{"formula": "Sb₂Te₃", "sg": "Pmm2, no. 25", "xc": "r2SCAN+D4", "volume of the conventional unit cell [Å³]": 310.4, "number of atoms in the cell": 10}